Simulation summary

VCr₄CuSe₈ (F4̄3m) by r2SCAN meta-GGA → mean electron effective mass 1.70 m_e
GaZnTi₂ (P4/mmm) by SevenNet-0 (machine-learned potential) → lowest optical phonon at the zone centre (negative if imaginary) 121.2 cm⁻¹
C₆H₁₇AsN₂O₅ (P1̄) by r2SCAN+rVV10 → energy above hull 143 meV/atom, cohesive energy 4.12 eV/atom, density 1.82 g/cm³
Ga₂SrSb₂O₇ (R32) by HSE06 hybrid DFT → formation energy -1.89 eV/atom
Rb2TlMn2F7 (I4/mmm) by HSE06 hybrid DFT → sizes of the largest moments within atomic spheres (Mn) 4.25 μB
ZnAgBa (P6₃/mmc) by r2SCAN meta-GGA → interband ε2 (0.5 eV) 36, interband ε2 (0.75 eV) 38, interband ε2 (1 eV) 38, interband ε2 (1.25 eV) 20, interband ε2 (1.5 eV) 14, interband ε2 (2 eV) 9.0
WOF₄ (I4) by HSE06 hybrid DFT → calculated least direct gap 6.44 eV, calculated band gap with spin-orbit coupling 6.17 eV, calculated least direct gap with spin-orbit coupling 6.37 eV
cristobalite-type BPO₄ (I4̄), substitutional C on the O site (CO) by r2SCAN with HSE06 band edges → transition level above valence band (-1/-2) 7.34 eV, transition level below conduction band (-1/-2) 2.17 eV